Calculations on the (110) surface of NiIn2 (I4/mcm) with RPBE yield an adsorption energy of H by RPBE of 0.06 eV, an adsorption energy of CO by RPBE of -0.66 eV and an adsorption energy of H less that of CO by RPBE of 0.72 eV.